DFT results

SrPd6Ga12 (space group R-3m, no. 166) | r²SCAN | plasma frequency 2.52 eV | Fermi velocity v_F (rms) 4.54 ×10⁵ m/s | ρλ 38.0 ×10⁻¹⁶ Ω m² | ħω_p,min 2.49 eV | max. plasma freq. 2.57 eV | ρλ product along the best axis 34.4 ×10⁻¹⁶ Ω m²
Zr2MnGa8 (space group P4/mmm) | r²SCAN | plasma frequency 3.65 eV | Fermi velocity v_F (rms) 5.23 ×10⁵ m/s | ρλ 21.0 ×10⁻¹⁶ Ω m² | ħω_p,min 3.56 eV | max. plasma freq. 3.82 eV | ρλ product along the best axis 19.2 ×10⁻¹⁶ Ω m²
Ni5RuPt4 (space group P4/mmm, no. 123) | r²SCAN | plasma frequency 5.59 eV | Fermi velocity v_F (rms) 4.10 ×10⁵ m/s | ρλ 7.46 ×10⁻¹⁶ Ω m² | ħω_p,min 4.24 eV | max. plasma freq. 6.16 eV | ρλ product along the best axis 6.11 ×10⁻¹⁶ Ω m²
AmZn3P3 (space group Cmcm, no. 63) | r²SCAN | plasma frequency 2.06 eV | Fermi velocity v_F (rms) 2.80 ×10⁵ m/s | ρλ 36.2 ×10⁻¹⁶ Ω m² | ħω_p,min 0.30 eV | max. plasma freq. 2.55 eV | ρλ product along the best axis 23.8 ×10⁻¹⁶ Ω m²
Zr3NiIrPtAl3 (space group P-6, no. 174) | r²SCAN | plasma frequency 3.28 eV | Fermi velocity v_F (rms) 4.17 ×10⁵ m/s | ρλ 24.6 ×10⁻¹⁶ Ω m² | ħω_p,min 0.94 eV | max. plasma freq. 5.52 eV | ρλ product along the best axis 9.20 ×10⁻¹⁶ Ω m²
Sr4NiCoFe2O12 (space group Cm, no. 8) | r2SCAN+U | plasma frequency 2.37 eV | Fermi velocity v_F (rms) 3.50 ×10⁵ m/s | ρλ 38.7 ×10⁻¹⁶ Ω m² | ħω_p,min 2.30 eV | max. plasma freq. 2.45 eV | ρλ product along the best axis 35.1 ×10⁻¹⁶ Ω m²
MgZrPtZn (space group F-43m, no. 216) | r²SCAN | plasma frequency 3.18 eV | Fermi velocity v_F (rms) 3.58 ×10⁵ m/s | ρλ 20.7 ×10⁻¹⁶ Ω m²
Sr6RhIr (space group Amm2, no. 38) | r2SCAN+rVV10 | plasma frequency 2.57 eV | Fermi velocity v_F (rms) 3.81 ×10⁵ m/s | ρλ 29.8 ×10⁻¹⁶ Ω m² | ħω_p,min 2.05 eV | max. plasma freq. 3.08 eV | ρλ product along the best axis 20.7 ×10⁻¹⁶ Ω m²
LaCu5Si3 (space group Cmcm, no. 63) | r²SCAN | plasma frequency 3.72 eV | Fermi velocity v_F (rms) 4.58 ×10⁵ m/s | ρλ 17.9 ×10⁻¹⁶ Ω m² | ħω_p,min 2.89 eV | max. plasma freq. 4.79 eV | ρλ product along the best axis 12.3 ×10⁻¹⁶ Ω m²
La3YNi2 (space group C2/m, no. 12) | r²SCAN | plasma frequency 2.08 eV | Fermi velocity v_F (rms) 2.33 ×10⁵ m/s | ρλ 29.1 ×10⁻¹⁶ Ω m² | ħω_p,min 1.38 eV | max. plasma freq. 2.84 eV | ρλ product along the best axis 17.3 ×10⁻¹⁶ Ω m²
Sc6PdSi2 (space group P-62m) | r²SCAN | plasma frequency 2.04 eV | Fermi velocity v_F (rms) 2.39 ×10⁵ m/s | ρλ 33.3 ×10⁻¹⁶ Ω m² | ħω_p,min 1.14 eV | max. plasma freq. 3.13 eV | ρλ product along the best axis 15.7 ×10⁻¹⁶ Ω m²
MgPtCuAl (space group F-43m) | r²SCAN | plasma frequency 8.07 eV | Fermi velocity v_F (rms) 11.4 ×10⁵ m/s | ρλ 8.64 ×10⁻¹⁶ Ω m²